DFT results

- tetragonal La2ScAg2 in P4/mbm, no. 127: r²SCAN resistivity times mean free path along worst axis 26.3 ×10⁻¹⁶ Ω m²
- rhombohedral BaCa2Pt7B2 in R-3m, no. 166: r²SCAN resistivity times mean free path along worst axis 34.6 ×10⁻¹⁶ Ω m²
- Y4Ir3 in R-3m: r²SCAN resistivity times mean free path along worst axis 19.9 ×10⁻¹⁶ Ω m²
- Tl2Rh2USe6 in C2/m: r2SCAN+rVV10 resistivity times mean free path along worst axis 140 ×10⁻¹⁶ Ω m², spin polarisation of current 63 %
- monoclinic Y4Rh4Ga in C2/m, no. 12: r²SCAN resistivity times mean free path along worst axis 42.0 ×10⁻¹⁶ Ω m²
- tetragonal Nb4GeB in P4/mcc, no. 124: r²SCAN resistivity times mean free path along worst axis 21.2 ×10⁻¹⁶ Ω m²
- tetragonal LaCoNiAs2 in P4/nmm, no. 129: r²SCAN resistivity times mean free path along worst axis 27.2 ×10⁻¹⁶ Ω m², spin polarisation of current 12 %
- monoclinic Pt2IrTe6 in C2/m, no. 12: r2SCAN+rVV10 resistivity times mean free path along worst axis 62.4 ×10⁻¹⁶ Ω m²
- tetragonal Ti2NbAu in P4/mmm, no. 123: r²SCAN resistivity times mean free path along worst axis 11.4 ×10⁻¹⁶ Ω m²
- RhAuSn4 in Pbam: r²SCAN resistivity times mean free path along worst axis 23.4 ×10⁻¹⁶ Ω m²
- hexagonal CaCo6As4 in P-6m2, no. 187: r²SCAN resistivity times mean free path along worst axis 77.8 ×10⁻¹⁶ Ω m²
- orthorhombic Sr3Ir2Ge3 in Cmcm, no. 63: r²SCAN resistivity times mean free path along worst axis 84.6 ×10⁻¹⁶ Ω m²
- hexagonal Zr3IrAl3Si2 in P-62m, no. 189: r²SCAN resistivity times mean free path along worst axis 39.0 ×10⁻¹⁶ Ω m²
- Ni6Zn5Ge in Immm: r²SCAN resistivity times mean free path along worst axis 16.4 ×10⁻¹⁶ Ω m²
- tetragonal Hf2Co2Pd in P4/mbm, no. 127: r²SCAN resistivity times mean free path along worst axis 23.1 ×10⁻¹⁶ Ω m²
- hexagonal V4NiAuC2 in P-6m2, no. 187: r²SCAN resistivity times mean free path along worst axis 18.1 ×10⁻¹⁶ Ω m², spin polarisation of current 4 %
- monoclinic Y6GeAs2Se3 in C2/m, no. 12: r²SCAN resistivity times mean free path along worst axis 25.3 ×10⁻¹⁶ Ω m²
- SrAu2Zn3 in C2/m: r²SCAN resistivity times mean free path along worst axis 41.3 ×10⁻¹⁶ Ω m²
- tetragonal Sc2CoIn8 in P4/mmm, no. 123: r²SCAN resistivity times mean free path along worst axis 30.2 ×10⁻¹⁶ Ω m²
- tetragonal Rh2CuAl4 in P4/mmm, no. 123: r²SCAN resistivity times mean free path along worst axis 9.65 ×10⁻¹⁶ Ω m²
- tetragonal Sr3YZn4 in P4/mmm, no. 123: r²SCAN resistivity times mean free path along worst axis 61.4 ×10⁻¹⁶ Ω m²
- Ca2LaMn4AmO12 in Pm: r2SCAN+U resistivity times mean free path along worst axis 43.7 ×10⁻¹⁶ Ω m², spin polarisation of current 100 %
- Th2Pt3CuAl4 in P-4m2: r²SCAN resistivity times mean free path along worst axis 41.7 ×10⁻¹⁶ Ω m², spin polarisation of current 4 %
- orthorhombic Rh14IrPt in Amm2, no. 38: r²SCAN resistivity times mean free path along worst axis 5.45 ×10⁻¹⁶ Ω m²